First-principles data

BiMn2Sb (space group R-3m) by GGA-PBEsol → c12 38.00 GPa, c13 54.19 GPa, c33 80.27 GPa, c44 46.78 GPa, largest local magnetic moment (spin contribution) 3.775 μ_B, νH 0.319